DFT results

Crystal & Space group & Functional & Elastic stiffness C46 [GPa] \\
\hline
monoclinic chromium(V) fluoride & P21, no. 4 & r²SCAN+U+rVV10 & 0.1 \\